First-principles data

PBEsol+DMFT run on RhAl3 (P63/mmc), (0001) surface, 3.9 Å film finished: Sommerfeld coefficient γ = 11.948 mJ/(mol K²)
PBEsol+DMFT run on tetragonal Pt8Ni (001) surface (I4/mmm, No. 139), t_film = 3.9 Å finished: Sommerfeld coefficient γ = 36.738 mJ/(mol K²)
PBEsol+DMFT run on hexagonal Ti2AlN (P63/mmc, No. 194), uniaxially strained by +0.8% along [0001] finished: Sommerfeld coefficient γ = 5.180 mJ/(mol K²) [observed: unstrained Ti2AlN (MAX phase, P63/mmc): Sommerfeld coefficient 5.92 mJ/(mol K²) (low-temperature heat capacity)]
PBEsol+DMFT run on orthorhombic W3VN4 (Fmm2, No. 42) finished: Sommerfeld coefficient γ = 11.544 mJ/(mol K²)
PBEsol+DMFT run on tetragonal TaNbZn6 (P4/mmm, No. 123) finished: Sommerfeld coefficient γ = 6.368 mJ/(mol K²)
PBEsol+DMFT run on GdVO3 (Pm-3m), on the lattice of PrVO3 finished: Sommerfeld coefficient γ = 23.710 mJ/(mol K²)
PBEsol+DMFT run on Ta2AlCo5 (C222), +1.2% uniaxial strain along [100] finished: Sommerfeld coefficient γ = 41.216 mJ/(mol K²)
PBEsol+DMFT run on monoclinic SnCu3O4 (Pc, No. 7) finished: Sommerfeld coefficient γ = 31.872 mJ/(mol K²)
PBEsol+DMFT run on tetragonal TaV5Ni2 (P-4m2, No. 115) finished: Sommerfeld coefficient γ = 35.392 mJ/(mol K²)
PBEsol+DMFT run on ScIrCoSn (F-43m) finished: Sommerfeld coefficient γ = 30.180 mJ/(mol K²)
PBEsol+DMFT run on tetragonal Sc3RhGa2 (110) surface (P4/mmm, No. 123), t_film = 7.0 Å finished: Sommerfeld coefficient γ = 15.156 mJ/(mol K²)
PBEsol+DMFT run on Mn4ZnGaC2 (P-6m2) finished: Sommerfeld coefficient γ = 122.56 mJ/(mol K²)
PBEsol+DMFT run on orthorhombic HfTi2Si6 (C222, No. 21) finished: Sommerfeld coefficient γ = 9.036 mJ/(mol K²)
PBEsol+DMFT run on tetragonal Y2Ru2GeSi (P4mm, No. 99), pressure: 4 GPa finished: Sommerfeld coefficient γ = 9.594 mJ/(mol K²)
PBEsol+DMFT run on orthorhombic CrRh3 (Pmmn, No. 59) finished: Sommerfeld coefficient γ = 14.268 mJ/(mol K²)
PBEsol+DMFT run on Ti2IrAl3 (Cmmm) finished: Sommerfeld coefficient γ = 12.066 mJ/(mol K²)